{"compound": "Ce (elemental cerium)", "space_group": "Cmcm", "method": "r2SCAN meta-GGA", "width of the photon-energy range with hyperbolic dispersion [eV]": 0.00, "mean interband ε″ (800–2500 nm)": 75}
{"compound": "CrPa₂Si₂", "space_group": "C2/c", "method": "r2SCAN meta-GGA", "formation energy [eV atom⁻¹]": -0.40}
{"compound": "Bi₂O₅Sr₂", "space_group": "Pnma", "system": "temperature: 300, mass of: Bi, mass: 72.6", "method": "Boltzmann equation in r2SCAN, with Bi's mass set to 72.6", "relative coherence contribution to the lattice thermal conductivity at room temperature (BTE, r2SCAN, one element's mass changed) [%]": 10.00, "r2SCAN BTE 4ph share of heat-carrying phonon scattering at room temperature with mass substitution on one element [%]": 6.0, "κ-weighted median phonon MFP at room temperature with mass substitution on one element (Boltzmann transport, r2SCAN meta-GGA) [nm]": 37.7, "r2SCAN phonon thermal conductivity in the a direction at room temperature from Boltzmann transport theory with one element's mass artificially altered [W/(m K)]": 4.20, "b-direction κph at room temperature from the Peierls–Boltzmann equation at the r²SCAN level, with one element assigned a different atomic mass [W/(m K)]": 1.85, "phonon thermal conductivity in the c direction at room temperature from the BTE with r2SCAN force constants and one element assigned a different mass [W/(m K)]": 3.64}
{"compound": "KVO2(SO4)·H2O", "space_group": "P212121", "method": "r2SCAN meta-GGA", "shortest H–O bond length [Å]": 0.97, "shortest S–O bond length [Å]": 1.45, "shortest V–O bond length [Å]": 1.59, "shortest K–O bond length [Å]": 2.73}